Q: What does PBEsol+D3 give for cubic CaAg5 in No. 216?
A: The cell volume is 452.2 Å³ and the number of formula units Z is 4.